{"formula": "Cu2 Pt3", "sg": "R-3m, No. 166", "case": "pressurized to 4 GPa", "xc": "HSE", "volume per atom [A^3/atom]": 13.8}
{"formula": "Nb5Si3(100) [I4/mcm]/KCl(100) [Fm-3m] stack", "xc": "r2SCAN+rVV10", "remark": "this method failed a lab check: work of separation", "work of separation (WoS) [J m-2]": 0.767}
{"formula": "In1 K1 O1", "sg": "C2/m, No. 12", "xc": "r2SCAN+rVV10", "formation energy per atom [eV/atom]": -1.29}
{"formula": "Ba4 In1 P4", "sg": "P4_2/nmc, No. 137", "case": "(001)-oriented surface, a half-occupied layer of In termination above 2 Ba", "xc": "r2SCAN+rVV10", "average surface energy [J m-2]": 0.66, "isotropic part of the mean tensile surface stress [N/m]": 0.6}
{"formula": "In1 Ir1 O6 Sr2", "sg": "P2_1/c, No. 14", "xc": "r²SCAN", "average Bader volume per Sr atom [Å^3]": 15.9, "average Bader volume per In atom [Å^3]": 11.1, "average Bader volume per Ir atom [Å^3]": 11.2, "average Bader volume per O atom [Å^3]": 12.9}
{"formula": "ZnIn6Sn", "sg": "C2/m", "xc": "r²SCAN", "ρλ along the worst axis [×10⁻¹⁶ Ω m²]": 9.63}
{"formula": "Cs2 Np1 Se4 Tm1", "sg": "P2/m, No. 10", "xc": "r2SCAN+rVV10 shifted to the HSE06 gap", "n(589 nm, E ⊥ ab)": 2.37, "index of refraction along b at a wavelength of 589 nm": 2.64, "index of refraction for a-polarized light (589 nm)": 2.60}
{"formula": "Nb6IrSb", "sg": "Pm-3", "xc": "r²SCAN", "imaginary part of the interband dielectric function at 0.5 eV": 108, "imaginary part of the interband dielectric function at 0.75 eV": 62, "imaginary part of the interband dielectric function at 1 eV": 44, "imaginary part of the interband dielectric function at 1.25 eV": 50, "imaginary part of the interband dielectric function at 1.5 eV": 59, "imaginary part of the interband dielectric function at 2 eV": 34}
{"formula": "Eu2MgIrO6", "sg": "P21/c", "xc": "HSE", "theoretical band-gap energy [eV]": 0.83}
{"formula": "Sc2CrInC", "sg": "P4/mmm", "xc": "r²SCAN", "PDOS(E_F) of scandium 3d orbitals per eV per atom of Sc": 0.44, "PDOS(E_F) of chromium 3d orbitals per eV per atom of Cr": 0.57, "PDOS(E_F) of indium 5s orbitals per eV per atom of In": 0.029, "PDOS(E_F) of indium 5p orbitals per eV per atom of In": 0.28, "PDOS(E_F) of carbon 2p orbitals per eV per atom of C": 0.14}
{"formula": "Li2 S4 Si1 Zn1", "sg": "I-42m, No. 121", "xc": "vdW-DF2", "B_0 [GPa]": 45}
{"formula": "PuSI", "sg": "Pmmn", "xc": "r2SCAN+rVV10", "Pu magnetic moment [μB]": 4.74, "S magnetic moment [μB]": -0.08, "I magnetic moment [μB]": -0.05}